Calculated properties

PBEsol run on Au2GdLi in Fm-3m finished: cell volume V = 316.9 Å³, number of formula units Z = 4
HSE06 run on IrMo3Nb3Ru in Pmm2 finished: unit cell volume = 127.1 Å³, number of atoms in the cell = 8, volume per atom = 15.88 Å³
HSE06 run on HMgP in Ama2 finished: unit-cell volume = 211.0 Å³, number of atoms in the cell = 12, volume per atom = 17.58 Å³
PBE run on Hf4Ni3As8 in P-4m2 finished: conventional cell volume = 254.4 Å³, number of formula units Z = 1
r2SCAN+rVV10 run on CsNb16Si4Te16 in P4/m finished: conventional cell volume = 1043 Å³, number of formula units Z = 1, volume per atom = 28.19 Å³
r2SCAN+rVV10 run on TiVP in Pnma finished: unit cell volume (Z = 4) = 162.6 Å³
CHGNet 0.3.0 (machine-learned potential) run on CoGeIn2O6 in R3 finished: unit cell volume (hexagonal axes) = 346.1 Å³, number of atoms in the cell = 30
optB88-vdW run on AgV2 in Fmmm finished: cell volume V (Z = 4) = 179.8 Å³
SevenNet-l3i5 (machine-learned potential) run on GaInLi2Se4 in I-42m finished: unit cell volume = 406.9 Å³, number of formula units Z = 2
MACE-MPA-0+D3(BJ) (machine-learned potential) run on SrZn2TeO6 in R-3 finished: conventional cell volume (hexagonal axes, 30 atoms) = 419.7 Å³
r2SCAN+rVV10 run on GaI6Na2Sc in R3 finished: volume of the unit cell (hexagonal axes) = 1099 Å³, number of atoms in the cell = 30
LDA run on HfSi2V in Pmn21 finished: unit cell volume = 115.9 Å³, number of formula units Z = 2
r2SCAN run on AlEuF5 in C2/c finished: cell volume V = 410.2 Å³, number of formula units Z = 4
mBEEF run on AlTaNi2 in P4/mmm finished: volume of the conventional unit cell (Z = 1) = 50.43 Å³
r2SCAN run on D019 Ni3Sn finished: cell volume V = 100.5 Å³, number of formula units Z = 2, volume per atom = 12.56 Å³
r2SCAN+rVV10 run on CdAlSbS in Pmn21 finished: conventional cell volume = 214.4 Å³, number of atoms in the cell = 8